Computed values

compound	symmetry	functional	result
Fe6Ge6Zn	P6/mmm, no. 191	r2SCAN	conventional cell volume 180.4 Å³; number of formula units Z 1; volume per atom 13.88 Å³
Al3Ti2	R-3m, no. 166	EAM (force field)	conventional cell volume (hexagonal axes) 260.9 Å³; number of atoms in the cell 15